Computed values

* triclinic Si7 Sn1 Ti8 (P-1): DFT-r2SCAN average energy of a set of vacancies 1.47 eV
* orthorhombic Al6 Pd5 Rh1 (Cmmm): DFT-r2SCAN worst-axis resistivity scaling figure of merit ρ0 × λ 9.72 ×10⁻¹⁶ Ω m²
* tetragonal As1 Hf1 P1 (P4/nmm): TM density of states within about 0.2 eV of the Fermi energy 0.346 states/eV per atom
* monoclinic Ge1 Mg1 S3 (P2₁/c): r²SCAN+rVV10 in-plane me* 0.38 m_e, electron effective mass for density of states calculations 0.48 m_e, effective density of states for electrons at T = 300 K 8.3e+18 per cm³, energy separation between the two lowest conduction bands 0.07 eV, effective hole mass 1.4 m_e, hole mass mh along the layers 0.98 m_e